Task: estimate the DFT-PBEsol result for AgBGeS4 (I-4).
Answer: elastic constant C13 52.12 GPa, elastic constant C33 78.03 GPa, elastic constant C44 30.51 GPa, Poisson's ratio (Hill average) 0.322, longitudinal speed of sound in a polycrystal 4.761 km/s and transverse speed of sound in a polycrystal 2.438 km/s

Q: What does DFT-r2SCAN give for ordered Zr0.25Ti0.75Sb0.5As0.5 (#156)?
A: The interband ε2 (3 eV) is 16 and the interband ε2 (5 eV) is 8.8.

Task: estimate the r²SCAN with HSE06 band edges result for Ta3Sb on CdS(0001) (remark: this method failed its lab check).
Answer: electron barrier 0.15 eV and hole barrier 2.01 eV

Task: estimate the PET-MAD-S 1.6 (machine-learned potential) result for Tl4SiGe3P4 (Cm) (remark: without LO-TO splitting).
Answer: highest zone-center phonon 360 cm⁻¹

Q: What does r²SCAN+U give for La2NiInO6 (#14)?
A: The elastic constant (C44) is 75.2 GPa, the elastic constant (C55) is 61.6 GPa, the elastic constant (C66) is 78.5 GPa, the elastic constant (C15) is -21.5 GPa, the elastic constant (C25) is 5.4 GPa and the elastic constant (C35) is -18.0 GPa.

Q: What does DFT-r2SCAN give for ZnMnCr4S8 (#216)?
A: The effective density of valence states at 300 K is 3.3e+19 per cm³, the distance to the next valence band of its spin is 0.00 eV and the distance to the valence top of the other spin is 0.36 eV.

Task: estimate the SCAN0 result for NiPtO4 (P-3m1) (-2% uniaxial strain along [0001]).
Answer: theoretical smallest direct gap 2.519 eV

Q: What does r²SCAN+rVV10 give for La8GeSe3S4 (#166)?
A: The absorption of a small sphere in water (400 to 700 nm) is 24 μm²/μm³ and the absorption of a small sphere in water (700 to 1350 nm) is 21 μm²/μm³.